Simulation summary

Calculations on rhombohedral Li2BiPuO6 (lithium bismuth plutonium oxide) (R-3, rhombohedral) with r2SCAN+U yield a principal component of the electric field gradient at the lithium site of 0.138 ×10²¹ V/m², an asymmetry parameter η of the Li EFG tensor of 0.00, a magnitude of the Li quadrupole coupling constant of 0.134 MHz, a highest zero-field quadrupole resonance frequency of the Li nuclei of 0.067 MHz, a principal component of the electric field gradient at the bismuth site of -13.8 ×10²¹ V/m² and an asymmetry parameter η of the Bi EFG tensor of 0.00. With r2SCAN+U, we obtain for cubic BaLaFeTiO6 (F-43m, cubic) a principal component of the electric field gradient at the barium site of 0.00 ×10²¹ V/m², a principal component of the electric field gradient at the lanthanum site of 0.00 ×10²¹ V/m², a principal component of the electric field gradient at the iron site of 0.00 ×10²¹ V/m², a principal component of the electric field gradient at the titanium site of -0.036 ×10²¹ V/m², an asymmetry parameter η of the Ti EFG tensor of 0.00 and a magnitude of the Ti quadrupole coupling constant of 0.214 MHz. With DFT (r2SCAN), we obtain for rhombohedral Cs2TlSc3F12 (cesium thallium scandium fluoride) (R-3m, rhombohedral) a principal component of the electric field gradient at the cesium site of -3.76 ×10²¹ V/m², an asymmetry parameter η of the Cs EFG tensor of 0.00, a magnitude of the Cs quadrupole coupling constant of 0.312 MHz, a highest zero-field quadrupole resonance frequency of the Cs nuclei of 0.067 MHz, a principal component of the electric field gradient at the thallium site of 7.45 ×10²¹ V/m² and an asymmetry parameter η of the Tl EFG tensor of 0.00. With DFT (r2SCAN), we obtain for monoclinic Yb2WO6 (ytterbium tungsten oxide) (P2/c, monoclinic) a principal component of the electric field gradient at the tungsten site of -28.6 ×10²¹ V/m² and an asymmetry parameter η of the W EFG tensor of 0.30. Calculations on orthorhombic CH3KN2O (Pbca, orthorhombic) with r2SCAN+rVV10 yield a principal component of the electric field gradient at the oxygen site of 12.4 ×10²¹ V/m², an asymmetry parameter η of the O EFG tensor of 0.89, a magnitude of the O quadrupole coupling constant of 7.67 MHz and a highest zero-field quadrupole resonance frequency of the O nuclei of 2.06 MHz. With DFT (r2SCAN), we obtain for hexagonal LaNiP (lanthanum nickel phosphide) (P63/mmc, hexagonal) a principal component of the electric field gradient at the nickel site of 9.29 ×10²¹ V/m², an asymmetry parameter η of the Ni EFG tensor of 0.00, a magnitude of the Ni quadrupole coupling constant of 36.4 MHz, a highest zero-field quadrupole resonance frequency of the Ni nuclei of 18.2 MHz, a principal component of the electric field gradient at the phosphorus site of -1.88 ×10²¹ V/m² and an asymmetry parameter η of the P EFG tensor of 0.00. Calculations on orthorhombic CsYMnTe3 (cesium yttrium manganese telluride) (Cmcm, orthorhombic) with r2SCAN+rVV10 yield a principal component of the electric field gradient at the cesium site of 3.64 ×10²¹ V/m², an asymmetry parameter η of the Cs EFG tensor of 0.36, a magnitude of the Cs quadrupole coupling constant of 0.302 MHz, a highest zero-field quadrupole resonance frequency of the Cs nuclei of 0.064 MHz, a principal component of the electric field gradient at the yttrium site of 2.60 ×10²¹ V/m² and an asymmetry parameter η of the Y EFG tensor of 0.02. Calculations on Sr2PdAu2 (C2/m) with DFT (r2SCAN) yield a principal component of the electric field gradient at the palladium site of 7.73 ×10²¹ V/m², an asymmetry parameter η of the Pd EFG tensor of 0.40, a magnitude of the Pd quadrupole coupling constant of 123 MHz and a highest zero-field quadrupole resonance frequency of the Pd nuclei of 35.9 MHz.